First-principles data

Crystal	Space group	Functional	Result
TlHgPF6	Cm	r2SCAN+rVV10	electron DOS mass mde 1.0 m_0; 300 K effective density of conduction-band states NC 2.6e+19 per cm³; CB1–CB2 separation 1.75 eV; hole effective mass mp* 0.75 m_0; hole DOS effective mass 1.1 m_0; hole effective density of states (Nv) at 300 K 2.9e+19 per cm³
FePt6Cu	P4/mmm	r²SCAN	bulk modulus K 247 GPa
MnWO3	R-3	r2SCAN+U	shortest W–O distance 2.05 angstrom; shortest Mn–O distance 2.08 angstrom
Sr2CrO5	C2/m	r²SCAN	calculated E_gap 1.10 eV